Computed values

| Compound | Space group | Theory | Remark | Energy of formation [eV per atom] |
|---|---|---|---|---|
| InIrSe3 | R-3 | r²SCAN | - | -0.48 |
| tetragonal Ba4CdIn | P4/mmm | r²SCAN | - | -0.34 |
| monoclinic C4H9As7 | P21/m | HSE06+D3(BJ) | - | 0.31 |
| CaMgAuIn | Cmc21 | HSE | doubtful: it includes the strain energy of another functional's geometry | -0.58 |
| orthorhombic Au3Ba4Cu | Pmm2 | r²SCAN | - | -0.58 |
| tetragonal Fe2GaInNi12 | I4/mmm | r²SCAN | doubtful: it includes the strain energy of another functional's geometry | -0.14 |
| orthorhombic Al3GaN3P | Amm2 | vdW-DF3-opt2 | - | -0.92 |
| In(TeO3)Br | Pmn21 | r²SCAN | - | -1.30 |